Calculated properties

Calculations on monoclinic NaCuF₃ (sodium trifluorocuprate) (space group P2₁/c, #14) with r2SCAN (remark: elastically unstable) yield an elastic constant (C46) of -6.8 GPa.